With PBE+D3(BJ), we obtain for WMoS4 in No. 164 a unit-cell volume of 208.1 Å³ and a number of atoms in the cell of 12.
With r2SCAN0, we obtain for SrCa24Mg7O32 in No. 69 a cell volume V (Z = 4) of 3279 Å³.
Calculations on AgRhS2 in No. 11 with DFT-r2SCAN yield a unit cell volume (8 atoms) of 154.6 Å³ and a volume per atom of 19.33 Å³.
With DFT-PBE, we obtain for Sb2O3 in P3 a conventional cell volume of 637.6 Å³ and a number of formula units Z of 4.
With DFT-PBE, we obtain for bismuth monosulfide in No. 225 a conventional cell volume of 210.0 Å³ and a number of atoms in the cell of 8.
Calculations on GdPtCu2Zn2 in No. 44 with r2SCAN+rVV10 yield a unit cell volume of 178.6 Å³ and a number of formula units Z of 2.
Calculations on AuAlS2 in Pccm with MACE-MPA-0+D3(BJ) (machine-learned potential) yield a unit cell volume of 169.1 Å³, a number of formula units Z of 2 and a volume per atom of 21.13 Å³.
Calculations on PtTi4Al5 in P4/m with DFT-PBEsol yield a unit cell volume of 155.2 Å³ and a number of formula units Z of 1.
Calculations on PdIr3Co6 in No. 6 with SevenNet-0 (machine-learned potential) yield a volume of the conventional unit cell (10 atoms) of 125.7 Å³ and a volume per atom of 12.57 Å³.
With DFT-PBE, we obtain for LuDy2Fe4Ge4 in No. 71 a volume of the conventional unit cell of 375.3 Å³ and a number of formula units Z of 2.
With DFT-r2SCAN, we obtain for Na3Cd2AuO6 in No. 12 a unit cell volume (24 atoms) of 300.0 Å³ and a volume per atom of 12.50 Å³.
With rVV10, we obtain for aluminium sulphide in No. 36 a unit cell volume of 400.8 Å³ and a number of atoms in the cell of 20.
With r2SCAN+rVV10, we obtain for BaAu2S2 in I41/amd a unit cell volume of 526.0 Å³ and a number of atoms in the cell of 20.
Calculations on WOsP4 in No. 8 with DFT-PBE yield a conventional cell volume of 177.1 Å³, a number of atoms in the cell of 12 and a volume per atom of 14.76 Å³.
With WC, we obtain for Y3Ga2Ge2 in No. 12 a volume of the conventional unit cell of 302.8 Å³ and a number of formula units Z of 2.
Calculations on monoclinic dilithium carbonate with DFT-r2SCAN yield a unit-cell volume (24 atoms) of 231.1 Å³ and a volume per atom of 9.630 Å³.